{"compound": "IrNi14Pt", "space_group": "Amm2, no. 38", "method": "r2SCAN", "unit cell volume [Å³]": 360.3, "number of atoms in the cell": 32, "volume per atom [Å³]": 11.26}
{"compound": "PbCaTiSnO6", "space_group": "F-43m", "method": "MACE-MPA-0 (machine-learned potential)", "unit cell volume (40 atoms) [Å³]": 516.8}
{"compound": "AlInP2", "space_group": "Cm", "method": "PBEsol", "unit cell volume [Å³]": 363.4, "number of formula units Z": 4, "volume per atom [Å³]": 22.71}
{"compound": "Ca2O8Pt3", "space_group": "R-3m, no. 166", "method": "r2SCAN+rVV10", "unit cell volume (hexagonal axes) [Å³]": 509.7, "number of formula units Z": 3}
{"compound": "Au3PO4", "space_group": "P-3m1", "method": "r2SCAN+D3(BJ)", "unit cell volume (16 atoms) [Å³]": 224.5}
{"compound": "O6Sr2TiW", "space_group": "C2/m, no. 12", "method": "HSE06", "unit cell volume (20 atoms) [Å³]": 243.5}
{"compound": "IrRhSiZn", "space_group": "F-43m, no. 216", "method": "PBEsol", "unit cell volume [Å³]": 205.9, "number of atoms in the cell": 16}
{"compound": "BaSe", "space_group": "P63mc, no. 186", "method": "r2SCAN", "unit cell volume (8 atoms) [Å³]": 345.9, "volume per atom [Å³]": 43.24}
{"compound": "Pb3Te5Zn2", "space_group": "R-3m, no. 166", "method": "r2SCAN", "unit cell volume (hexagonal axes) [Å³]": 900.0, "number of atoms in the cell": 30}
{"compound": "Na3NiSiO4(CO3)", "space_group": "P21/m", "method": "r2SCAN+U", "unit cell volume (Z = 2) [Å³]": 290.9}
{"compound": "Ge2Li2Se3", "space_group": "C2/m, no. 12", "method": "HSE06", "unit cell volume (Z = 2) [Å³]": 330.7}
{"compound": "CrSe3Th", "space_group": "Pnma, no. 62", "method": "r2SCAN", "unit cell volume [Å³]": 477.0, "number of atoms in the cell": 20, "volume per atom [Å³]": 23.85}
{"compound": "MgY3GaSi", "space_group": "I4/mmm", "method": "r2SCAN", "unit cell volume (Z = 4) [Å³]": 570.1}
{"compound": "MoNbS4", "space_group": "Cm, no. 8", "method": "PBE+D3(BJ)", "unit cell volume (Z = 2) [Å³]": 211.7}
{"compound": "GeSi7", "space_group": "P-43m, no. 215", "method": "GFN1-xTB (tight binding)", "unit cell volume [Å³]": 178.3, "number of atoms in the cell": 8}
{"compound": "Hg2Pb4S3Se2Te", "space_group": "C2, no. 5", "method": "r2SCAN", "unit cell volume [Å³]": 704.5, "number of formula units Z": 2}